First-principles data

CaMgPd2 (P4/mmm) by r2SCAN -> ⟨q$_{Bader}$⟩(Ca) 1.30 e, ⟨q$_{Bader}$⟩(Mg) 1.55 e, ⟨q$_{Bader}$⟩(Pd) -1.42 e
Ag$_{2}$CsF$_{7}$Hg$_{2}$ (I4/mmm, No. 139) by r2SCAN -> CIE 1976 lightness 37, CIELAB a* (+ red, − green) 1, CIELAB b* -2, metric chroma C*$_{ab}$ 2
ordered Hg$_{0.5}$Zn$_{0.5}$S (P$\bar{4}$m2, No. 115), N$_\text{S}$ center, in the growth that favours it most by r²SCAN with HSE06 band edges -> formation energy with the Fermi level at midgap 3.69 eV
VMnCAs (P-3m1) by r2SCAN -> volume 12 Å³/atom
CuGe$_{2}$MgO$_{6}$ (C2/c, No. 15) by r²SCAN+U -> mean Bader atomic volume of copper 8.9 Å^3, mean Bader atomic volume of magnesium 4.8 Å^3, mean Bader atomic volume of germanium 7.8 Å^3, mean Bader atomic volume of oxygen 13.5 Å^3
La$_{3}$OY (Pm$\bar{3}$m, No. 221), at 2 GPa by HSE06 (remark: without LO-TO splitting) -> highest Γ-point phonon frequency 286 cm-1
H$_{6}$TcYb$_{2}$ (Fm$\bar{3}$m, No. 225) by r2SCAN -> 1s-projected electron count per H site in the occupied bands 1.1, hydrogen 1s band centre (filled states only, Fermi level at zero) -4.59 eV
cadmium diarsenide (CdAs$_{2}$) (P4$_{1}$2$_{1}$2, No. 92), at 600 K by r²SCAN+rVV10 -> cutoff frequency for 50% of the phonon heat transport 25 cm-1, cutoff frequency for 90% of the phonon heat transport 82 cm-1
OSn$_{6}$ (P$\bar{3}$1m, No. 162) by LDA -> lowest optical phonon frequency at Γ (imaginary shown as negative) -157.3 cm-1
CaFeN$_{4}$Ta$_{2}$ (Cmcm, No. 63) by r2SCAN -> density of states at the Fermi level 0.092 per eV per atom
LaRu$_{2}$ (P6$_{3}$/mmc, No. 194) by r2SCAN -> La-5d N(E$_{F}$) per eV per La atom 0.29, La-4f N(E$_{F}$) per eV per La atom 0.075, Ru-4d N(E$_{F}$) per eV per Ru atom 1.06
AsAuSn (C2, No. 5) by r²SCAN + spin-orbit coupling (remark: The undoped crystal's own electrons and holes change the coefficient by 10 μV/K or more up to 10¹⁹ per cm³ at 300 K, up to 10²⁰ at 600 K and up to 10²⁰ at 900 K, and the second set's often at heavier doping and lower temperature too. Those values, of which some even have their sign reversed, hang on the gap, and on giving electrons and holes the same relaxation time. r2SCAN usually makes a gap too narrow. HSE06 gives these bands a gap of 0.14 eV) -> intrinsic conductivity normalised by the relaxation time τ at 300 K 0.96 ×10¹⁸ per Ω m s, intrinsic conductivity normalised by the relaxation time τ at 600 K 4.5 ×10¹⁸ per Ω m s, intrinsic conductivity normalised by the relaxation time τ at 900 K 11 ×10¹⁸ per Ω m s
Lu$_{3}$O$_{24}$Y$_{13}$ (C2, No. 5) by r2SCAN -> valence-band separation E$_{v1}$ − E$_{v2}$ 0.00 eV
amorphous Si91Ca9 oxynitride with 29% N by r²SCAN+rVV10 (remark: a learned potential made the glass) -> mass density 2.58 g/cm³
Ba5Se4S (Immm), S vacancy by r²SCAN+rVV10 with HSE06 band edges (remark: further charges may be stable) -> trap level E$_{t}$ − E$_{v}$ (2+/+) 1.56 eV, trap depth E$_{c}$ − E$_{t}$ (2+/+) 1.28 eV, trap level E$_{t}$ − E$_{v}$ (+/0) 2.77 eV, trap depth E$_{c}$ − E$_{t}$ (+/0) 0.07 eV
N$_{3}$SrW (P1, No. 1) by r2SCAN -> energy above the ground-state hull 51 meV per atom, atomisation energy per atom 5.65 eV atom⁻¹, ρ 7.25 g/cm³, ΔE$_{f}$ with SOC -0.813 eV atom⁻¹